First-principles data

We ran r2SCAN shifted to the HSE06 gap on RuOsTe4 in P2/m and found that its b-axis refractive index at 589 nm is 4.47, its index of refraction at 589 nm for light polarized 19° from the c-axis is 4.70 and its refractive index for 589 nm light polarised at an angle of 19° to the a-axis is 5.41.
When MgZrPd6 in P4/mmm is calculated with r²SCAN, the real part ε_1 of the complex permittivity for 633 nm light is 19 and the imaginary part of the dielectric function at 633 nm is 33.
We ran r²SCAN on BiPdSe in P213 and found that its Bi 6s contribution to N(E_F) in states per eV per Bi atom is 0.066, its Bi 6p contribution to N(E_F) in states per eV per Bi atom is 0.21, its Pd 4d contribution to N(E_F) in states per eV per Pd atom is 0.39 and its Se 4p contribution to N(E_F) in states per eV per Se atom is 0.44.
When DyZn12 in I4/mmm is calculated with r²SCAN, the atomic volume is 15 Å3/atom.
When CaMnCl4 in P2/m is calculated with r2SCAN+U+rVV10, the net magnetic moment μ is 0.0 μ_B/atom.
We ran r²SCAN on TaNb2Pd in Cmmm and found that its bare Drude plasma energy is 5.85 eV, its lowest principal unscreened plasma frequency is 4.68 eV, its energy of the lowest-lying plasmon is 13.02 eV, its localised surface plasmon Q factor (−ε_1/ε_2) for 633 nm light is 0.35, its α_s (opaque sample) is 33 % and its visible light transmittance of a 10 nm film is 18 %.
We ran r2SCAN+SOC on n-type carriers in Ga2SbP in P-4m2 (remark: The undoped crystal's own electrons and holes change the coefficient by 10 μV/K or more up to 10¹⁸ per cm³ at 600 K and up to 10¹⁹ at 900 K, and the second set's often at heavier doping and lower temperature too. Those values hang on the gap, and on giving electrons and holes the same relaxation time. r2SCAN usually makes a gap too narrow. HSE06 gives these bands a gap of 0.68 eV) and found that its 900 K Seebeck coefficient when doped to 1e+18 carriers per cubic centimeter is -182 uV/K, its 900 K Seebeck coefficient when doped to 1e+19 carriers per cubic centimeter is -300 uV/K and its 900 K Seebeck coefficient when doped to 1e+20 carriers per cubic centimeter is -169 uV/K.
We ran r²SCAN on Zr6InAl in Pm-3 and found that its CIELAB lightness is 82, its color coordinate a* is 2, its CIELAB b* is -1 and its C*_ab is 2.
We ran PBE+D3 on Yb2Ni12P7 in P-6 and found that its longitudinal velocity of sound is 5.78 km s⁻¹, its shear wave velocity is 2.95 km s⁻¹ and its Debye temperature is 430 K.
We ran r²SCAN on Sc4GeSiN2 in P-6m2 and found that its Sc 3d electron count per atom (filled states) is 1.7, its occupied Sc 3d band centre relative to E_F is -2.80 eV, its Ge 4s electron count per atom (filled states) is 1.5, its occupied Ge 4s band centre relative to E_F is -8.46 eV, its Ge 4p electron count per atom (filled states) is 3.0 and its occupied Ge 4p band centre relative to E_F is -2.61 eV.
When RbTlThBr6 in P-31c is calculated with r²SCAN, the non-SOC r2SCAN band gap is 3.93 eV.
We ran WC on neutral Ni on the B site (3-fold site) in CeNiB4 in I4/mmm (24-atom cell, chemical potentials of the pure elements) (remark: doubtful: it includes the strain energy of another functional's geometry) and found that its E_f is 1.6 eV.